First-principles data

When HfNb2Be9 (#166) is calculated with DFT (r2SCAN), the bare conduction-electron plasma energy E_p is 3.24 eV, the minimum unscreened ħω_p over polarizations is 2.85 eV, the ħω of the lowest plasmon is 19.10 eV, the plasmonic figure of merit −ε′/ε″ at 633 nm is 0.08, the solar absorptance α_s (opaque) is 41 % and the visible light transmission (VLT) through a 10 nm film is 25 %.
We ran hybrid DFT (HSE06) on AgCuHgSnTe4 (I-4) (remark: without spin-orbit coupling) and found that its calculated E_gap is 0.29 eV.
We ran r2SCAN+rVV10 on Na3NbSe4 (#215) and found that its electron band mass is 2.90 mₑ.
We ran hybrid DFT (HSE06) on AgGa2PSe2 (#119) and found that its calculated minimum direct band gap is 1.325 eV.
When YCuIn (C2/m) is calculated with DFT (r2SCAN), the electron-phonon coupling parameter is 0.398 and the electron mean free path at room temperature is 5.963 nm.
We ran r2SCAN+U on CaV2O4 (#70) and found that its c-axis hole effective mass is 5.3 mₑ and its hole mass along the b-axis is 8.0 mₑ.
When SrMgIn2 (#62) is calculated with DFT (r2SCAN), the K_0 is 39 GPa.
When LiPtIn2 (#225) is calculated with r2SCAN+rVV10, the heat of formation is -0.59 eV atom⁻¹.